First-principles data

Cd3InCr8AsS15 (space group Pm) | DFT-r2SCAN | K_0: 88 GPa
ZrSSe (space group P2/m), 2D form, 1-layer-thick film | r²SCAN+rVV10 | cleavage energy: 0.3 J/m²